Computed values

With r2SCAN+rVV10, we obtain for orthorhombic K2Pb2TeSe2 in Fdd2, no. 43 a calculated density of 5.74 g/cm^3 and a cohesive energy of the solid of 3.20 eV per atom.
With r2SCAN+U, we obtain for monoclinic CuFeCl6 in P2/m, no. 10 a maximum atomic magnetic moment μ_max of 4.05 μB, a μ0M of 0.00 T and an energy gain of the FM state over the most stable alternative spin configuration of -4 meV per magnetic atom.
Calculations on trigonal Ba2SbTe2F3 in P3m1, no. 156 with HSE06 with spin-orbit coupling yield a HSE06 band-gap energy (SOC included) of 1.15 eV, a spin splitting at the top of the valence band with the HSE06 hybrid functional of 94 meV, a conduction-band-edge spin splitting calculated with HSE06 of 21 meV, a Rashba parameter at the conduction band minimum (HSE06) of 0.74 eV Å, a fraction of the CBM spin texture along a single axis (HSE06) of 50 % and an overall proportion of CBM spin polarization along one axis from HSE06 of 50 %.
With r2SCAN+U, we obtain for monoclinic Li3NiMn2O6 in C2, no. 5 a calculated density of 4.59 g/cm^3.
With rSCAN, we obtain for CuAu-ordered In0.5Ga0.5P in P-4m2, no. 115 (-2% (001) biaxial strain) an orientationally averaged effective hole mass (harmonic average) of 0.203 m_0, an energy relative to the unstrained structure of 7.201 meV atom⁻¹ and an average in-plane stress (tensile positive) of -2.644 GPa.
Calculations on hexagonal Au3NbTe4 in P6_3/mmc, no. 194 with HSE06 yield a theoretical bandgap energy of 0.00 eV.
With r2SCAN+D4, we obtain for POCl3 in Pnma a calculated density of 2.11 g/cm^3 and a formation energy with respect to competing phases of -82 meV atom⁻¹.
With PET-OMAD-S (machine-learned potential), we obtain for trigonal Ga2AlP2Sb in P3m1, no. 156 an arithmetic mean of the Voigt and Reuss shear moduli of 35.95 GPa, an aggregate Young's modulus Y (VRH) of 91.71 GPa, a single-crystal elastic constant C11 of 119.5 GPa, a single-crystal elastic constant C12 of 45.32 GPa, a single-crystal elastic constant C13 of 36.76 GPa and a single-crystal elastic constant C33 of 136.8 GPa.